Simulation summary

Sc3Sn [No. 221] | DFT (PBEsol) | electronic density of states near the Fermi level (within about 0.4 eV): 1.550 states/eV per atom | Hill shear modulus: 33.66 GPa | E_Hill: 87.04 GPa | elastic tensor component C11: 100.7 GPa | elastic tensor component C12: 54.82 GPa | elastic tensor component C44: 43.55 GPa
Ba3Sr2CaPd3Ag3 [No. 5], biaxially strained by +1% in the (100) plane | hybrid DFT (HSE06) | electronic density of states near the Fermi level (within about 0.4 eV): 0.434 states/eV per atom | strain-induced change in total energy: 1.114 meV per atom | mean biaxial stress (tension positive): 0.546 GPa
W2Mo4C5Si [No. 156], vanadium substitutional on W (6-fold site), 16.7% V-doped | optB88-vdW | electronic density of states near the Fermi level (within about 0.4 eV): 0.379 states/eV per atom
In4N2PAs [No. 156], Si substitutional on P, 1 out of 4 | DFT (r2SCAN) | electronic density of states near the Fermi level (within about 0.4 eV): 0.136 states/eV per atom
Cu4Sn [P4/nbm] | WC | electronic density of states near the Fermi level (within about 0.4 eV): 0.309 states/eV per atom
ZrTi6Sn4 [No. 12], Al substitutional on Sn (12-fold site), 1 out of 12 | r²SCAN+SOC | electronic density of states near the Fermi level (within about 0.4 eV): 1.014 states/eV per atom
Sc2Au3Ag [No. 99] | WC | electronic density of states near the Fermi level (within about 0.4 eV): 0.356 states/eV per atom
Pd2B [No. 58], P substitutional on B, 1 out of 8 | DFT (r2SCAN) | electronic density of states near the Fermi level (within about 0.4 eV): 0.236 states/eV per atom
Pt5Sn [C2/m] | DFT (LDA) | electronic density of states near the Fermi level (within about 0.4 eV): 0.808 states/eV per atom
PdCuSn4 [Fmmm] | DFT (r2SCAN) | electronic density of states near the Fermi level (within about 0.4 eV): 0.384 states/eV per atom
AgAu5In [No. 8] | optB86b-vdW | electronic density of states near the Fermi level (within about 0.4 eV): 0.288 states/eV per atom
TaPt2 [No. 71] | r²SCAN+SOC | electronic density of states near the Fermi level (within about 0.4 eV): 0.505 states/eV per atom
FePdPt2Ni4 [No. 115], at 6 gigapascals | mBEEF | electronic density of states near the Fermi level (within about 0.4 eV): 0.770 states/eV per atom | spin polarization around the Fermi energy: -58.68 % | largest on-site spin moment: 3.212 μ_B
PtPd5As [P4/mmm] | DFT (PBEsol) | electronic density of states near the Fermi level (within about 0.4 eV): 0.837 states/eV per atom
TiAg6Al5 [No. 65] | WC | electronic density of states near the Fermi level (within about 0.4 eV): 0.456 states/eV per atom
BaSrPd2Ga2 [No. 164], Si substitutional on Ga, 1 out of 8 | DFT (r2SCAN) | electronic density of states near the Fermi level (within about 0.4 eV): 0.710 states/eV per atom
TaCr2 [Fd-3m], Re substituting for Ta, 1 in 8 | TM | electronic density of states near the Fermi level (within about 0.4 eV): 1.101 states/eV per atom
NbSnS2Se2 [No. 164], vanadium substitutional on Sn, 1 out of 4 | rVV10 | electronic density of states near the Fermi level (within about 0.4 eV): 0.468 states/eV per atom | largest on-site spin moment: 1.317 μ_B
ScAu2O4 [No. 88] | r²SCAN-L | electronic density of states near the Fermi level (within about 0.4 eV): 0.531 states/eV per atom
Mg2Mo3O8 [No. 12] | r²SCAN+D3(BJ)-ATM | electronic density of states near the Fermi level (within about 0.4 eV): 0.265 states/eV per atom
Pt6AgAuZn4 [I4/mmm] | hybrid DFT (HSE06) | electronic density of states near the Fermi level (within about 0.4 eV): 0.235 states/eV per atom
Cr3GaTiSe8 [No. 160], neutral Cr vacancy defect, calculated in a cell of 26 atoms | DFT (PBEsol) | electronic density of states near the Fermi level (within about 0.4 eV): 0.400 states/eV per atom | spin polarization around the Fermi energy: 51.91 % | M_tot per cell: 12.08 μ_B | largest on-site spin moment: 2.682 μ_B
VMoCu14 [Imm2] | DFT (r2SCAN) | electronic density of states near the Fermi level (within about 0.4 eV): 0.532 states/eV per atom | spin polarization around the Fermi energy: 9.64 % | largest on-site spin moment: 2.014 μ_B
SrCaPtAl [No. 160], Au substitutional on Pt, 7.69% Au-doped | WC | electronic density of states near the Fermi level (within about 0.4 eV): 0.764 states/eV per atom
Ta3Rh5 [No. 65] | DFT (PBEsol) | electronic density of states near the Fermi level (within about 0.4 eV): 0.759 states/eV per atom
CaPtAs [No. 187], neutral Pt antisite on the As site, calculated in a cell of 24 atoms | rMS-RPBEl | electronic density of states near the Fermi level (within about 0.4 eV): 0.485 states/eV per atom
Nb5GaSb2 [No. 15] | DFT (PBEsol) | electronic density of states near the Fermi level (within about 0.4 eV): 0.585 states/eV per atom
V2Pt2S3Se5 [No. 1], Cr substitutional on vanadium (next to 3 S and 3 Se), 1 out of 4 | rVV10 | electronic density of states near the Fermi level (within about 0.4 eV): 0.404 states/eV per atom | spin polarization around the Fermi energy: 47.37 % | M_tot per cell: 4.948 μ_B | largest on-site spin moment: 2.607 μ_B
Mg4LaZn8 [C2/m] | DFT (PBEsol) | electronic density of states near the Fermi level (within about 0.4 eV): 0.301 states/eV per atom
YAu2Si2 [No. 139] | hybrid DFT (HSE06) | electronic density of states near the Fermi level (within about 0.4 eV): 0.207 states/eV per atom
L21 FeCo2Ga, Rh substitutional on Fe, 1 out of 8 | WC | electronic density of states near the Fermi level (within about 0.4 eV): 0.567 states/eV per atom | spin polarization around the Fermi energy: -16.26 % | M_tot per cell: 37.22 μ_B | largest on-site spin moment: 2.631 μ_B
GaSbS2 [No. 13] | BEEF-vdW | electronic density of states near the Fermi level (within about 0.4 eV): 0.137 states/eV per atom